Computed values

r²SCAN+rVV10 run on orthorhombic C10H8ClN (space group #29) finished: NN C–H separation = 1.08 Å, NN C–N separation = 1.32 Å, minimum C–C interatomic distance = 1.37 Å, NN C–Cl separation = 1.73 Å
r²SCAN run on CsCo2S2 (space group I4/mmm) finished: NN Co–S separation = 2.34 Å, NN Cs–S separation = 3.51 Å
r²SCAN run on orthorhombic Ca3Ag2Al9 (space group #71) finished: minimum Al–Al interatomic distance = 2.65 Å, NN Ag–Al separation = 2.68 Å, NN Ca–Al separation = 3.16 Å
r²SCAN run on PbCrPaO6 (space group P312) finished: NN Cr–O separation = 2.00 Å, NN Pb–O separation = 2.17 Å, NN Pa–O separation = 2.20 Å
r²SCAN+rVV10 run on monoclinic HgIn2Se3 (space group #12) finished: NN In–Se separation = 2.59 Å, NN Hg–In separation = 2.68 Å
r²SCAN+rVV10 run on monoclinic Ba6Sb2AsTe (space group #14) finished: NN Ba–As separation = 3.18 Å, NN Ba–Te separation = 3.39 Å, NN Ba–Sb separation = 3.51 Å
r²SCAN+rVV10 run on K3Ce2TiS6 (space group C2/m) finished: NN Ti–S separation = 2.54 Å, NN Ce–S separation = 2.83 Å, NN K–S separation = 3.11 Å
r²SCAN run on monoclinic Y2Co2SnGeC (space group #8) finished: NN Co–C separation = 1.75 Å, NN Co–Ge separation = 2.37 Å, NN Co–Sn separation = 2.51 Å, NN Y–C separation = 2.58 Å
r²SCAN+rVV10 run on tetragonal K2FeGeTe4 (space group #121) finished: NN Ge–Te separation = 2.63 Å, NN Fe–Te separation = 2.65 Å, minimum K–K interatomic distance = 3.51 Å
r²SCAN run on monoclinic La2ZnGe2 (space group #12) finished: NN Zn–Ge separation = 2.44 Å, NN La–Ge separation = 3.13 Å
r²SCAN run on orthorhombic YSc2Ru (space group #71) finished: NN Sc–Ru separation = 2.67 Å, NN Y–Ru separation = 3.06 Å
r²SCAN+U+rVV10 run on monoclinic CsTlFe2Cl6 (space group #15) finished: NN Fe–Cl separation = 2.26 Å, NN Tl–Cl separation = 3.08 Å, NN Cs–Cl separation = 3.53 Å
r²SCAN+U run on monoclinic KPuGeO5 (space group #15) finished: NN Ge–O separation = 1.76 Å, NN Pu–O separation = 2.07 Å, NN K–O separation = 2.58 Å
r²SCAN run on Cs2MnFe(CN)6 (space group Fm-3m) finished: NN C–N separation = 1.17 Å, NN Fe–C separation = 1.88 Å, NN Mn–N separation = 2.20 Å, NN Cs–N separation = 3.73 Å
r²SCAN+rVV10 run on tetragonal BaMnSbF (space group #129) finished: NN Ba–F separation = 2.65 Å, NN Mn–Sb separation = 2.75 Å
r²SCAN+rVV10 run on monoclinic C7H14BiNO2S2 (space group #4) finished: NN H–C separation = 1.09 Å, NN C–O separation = 1.23 Å, NN N–C separation = 1.47 Å, NN C–S separation = 1.83 Å, NN Bi–O separation = 2.32 Å
r²SCAN run on orthorhombic La4InGe3 (space group #25) finished: minimum Ge–Ge interatomic distance = 2.71 Å, NN In–Ge separation = 2.77 Å, NN La–Ge separation = 3.22 Å, NN La–In separation = 3.26 Å
r²SCAN run on tetragonal V2CrPd9 (space group #123) finished: NN V–Pd separation = 2.69 Å, minimum Pd–Pd interatomic distance = 2.73 Å, NN Cr–Pd separation = 2.74 Å
r²SCAN run on orthorhombic Ca3Al2Si2 (space group #71) finished: NN Al–Si separation = 2.47 Å, NN Ca–Si separation = 3.14 Å, NN Ca–Al separation = 3.15 Å
r²SCAN run on rhombohedral Sr3MgPd8 (space group #160) finished: minimum Pd–Pd interatomic distance = 2.69 Å, NN Mg–Pd separation = 3.07 Å, NN Sr–Pd separation = 3.11 Å
r²SCAN run on tetragonal Au7GaSn2Sb2 (space group #139) finished: NN Au–Sn separation = 2.68 Å, NN Au–Sb separation = 2.70 Å, NN Au–Ga separation = 2.90 Å
r²SCAN+U run on monoclinic Mn(SO4)F (space group #15) finished: NN S–O separation = 1.46 Å, NN Mn–O separation = 1.90 Å, NN Mn–F separation = 1.93 Å
r²SCAN run on hexagonal La3AuSiS7 (space group #173) finished: NN Si–S separation = 2.11 Å, NN Au–S separation = 2.43 Å, NN La–S separation = 2.92 Å
r²SCAN run on orthorhombic Y11Co4In9 (space group #65) finished: NN Y–Co separation = 2.85 Å, NN Co–In separation = 2.93 Å, NN Y–In separation = 3.15 Å
r²SCAN run on monoclinic Ca2Pt2Au (space group #15) finished: minimum Pt–Pt interatomic distance = 2.63 Å, NN Pt–Au separation = 2.71 Å, NN Ca–Pt separation = 2.96 Å
r²SCAN+rVV10 run on monoclinic KCdPu2Br8 (space group #10) finished: NN Cd–Br separation = 2.74 Å, NN Pu–Br separation = 2.92 Å, NN K–Br separation = 3.15 Å
r²SCAN run on Sr2IrZn3Ga4 (space group P-4m2) finished: NN Ir–Ga separation = 2.52 Å, NN Zn–Ga separation = 2.52 Å, NN Sr–Zn separation = 3.29 Å
r²SCAN run on Cu3Ag (space group P21/m) finished: minimum Cu–Cu interatomic distance = 2.46 Å, NN Cu–Ag separation = 2.68 Å
r²SCAN run on trigonal Sc3Au2Zn (space group #164) finished: NN Sc–Au separation = 2.77 Å, NN Sc–Zn separation = 2.89 Å
r²SCAN run on tetragonal RhPd4Pt5 (space group #123) finished: NN Rh–Pt separation = 2.73 Å, minimum Pd–Pd interatomic distance = 2.76 Å, minimum Pt–Pt interatomic distance = 2.76 Å
r²SCAN+rVV10 run on triclinic C15H15N3OS (space group #2) finished: NN C–S separation = 1.68 Å
r²SCAN+rVV10 run on monoclinic RaSn2O2(OH)2 (space group #11) finished: NN O–H separation = 0.97 Å, NN Sn–O separation = 2.05 Å, NN Ra–O separation = 2.77 Å